DFT results

formula & symmetry & method & remark & result \\
\hline
Ir$_{2}$SbO$_{6}$ & C2/m & r2SCAN+rVV10 & - & largest atomic moment 0.26 μB; magnetisation 0.00 T \\
Fe$_{4}$S$_{3}$ (iron sulfide) & P$\bar{1}$ & r2SCAN+rVV10 & - & largest atomic moment 2.88 μB; magnetisation 0.00 T; size of the spin polarisation at Fermi level 0.00 % \\
Mg$_{12}$HfV$_{4}$O$_{18}$ (magnesium hafnium vanadium oxide) & P2/m & r2SCAN+U & - & largest atomic moment 2.07 μB; magnetisation 0.00 T; lead of parallel spins over the best other order -261 meV per magnetic atom \\
ZnCr$_{4}$N$_{3}$ (zinc chromium nitride) & Cmcm & r2SCAN meta-GGA & - & largest atomic moment 2.33 μB; magnetisation 0.00 T; size of the spin polarisation at Fermi level 0.00 %; lead of parallel spins over the best other order -227.1 meV per magnetic atom \\
Sr3Ca2ZrIr & P4/nmm & r2SCAN meta-GGA & - & largest atomic moment 0.05 μB; magnetisation 0.03 T; size of the spin polarisation at Fermi level 4 % \\
CuMg$_{15}$O$_{16}$ (copper magnesium oxide) & I4/mmm & r2SCAN+U & the magnetic order is undecided & largest atomic moment 0.72 μB; magnetisation 0.04 T; lead of parallel spins over the best other order 0.0 meV per magnetic atom \\
Li$_{6}$MnO$_{4}$ (lithium manganese oxide) & Pnma & r2SCAN+U & - & largest atomic moment 3.90 μB; magnetisation 0.00 T; lead of parallel spins over the best other order -111 meV per magnetic atom \\
NaGd$_{2}$Te$_{3}$ (sodium gadolinium telluride) & C2/m & r2SCAN meta-GGA & - & largest atomic moment 7.14 μB; magnetisation 0.00 T; size of the spin polarisation at Fermi level 0.00 %; lead of parallel spins over the best other order -11 meV per magnetic atom \\
CeTh2S3 & P-3m1 & r2SCAN meta-GGA & - & largest atomic moment 0.97 μB; magnetisation 0.00 T; size of the spin polarisation at Fermi level 0.00 %; lead of parallel spins over the best other order -7 meV per magnetic atom \\
CaCo$_{3}$As$_{8}$O$_{16}$ & P$\bar{4}$n2 & r2SCAN+U & - & largest atomic moment 2.60 μB; magnetisation 0.00 T; lead of parallel spins over the best other order -3 meV per magnetic atom \\
TbCrB$_{4}$ (terbium chromium boride) & Pbam & r2SCAN meta-GGA & 4f moments left out & largest atomic moment 1.67 μB; magnetisation 0.00 T; size of the spin polarisation at Fermi level 0.00 %; lead of parallel spins over the best other order -226 meV per magnetic atom \\
TiW$_{2}$O$_{6}$ (titanium tungsten oxide) & P2$_{1}$/c & r2SCAN+U & - & largest atomic moment 0.95 μB; magnetisation 0.00 T; lead of parallel spins over the best other order -3 meV per magnetic atom \\